Computed values

| Crystal | Space group | Functional | Principal EFG component V_zz at the Sc site [×10²¹ V/m²] | Asymmetry parameter of the electric field gradient at Sc | Absolute value of eQV_zz/h at the scandium nucleus [MHz] | Highest Sc NQR frequency [MHz] |
|---|---|---|---|---|---|---|
| monoclinic Ag1 Sc1 Se3 Sr1 | C2/m | r2SCAN | 0.90 | 0.41 | 4.79 | 1.01 |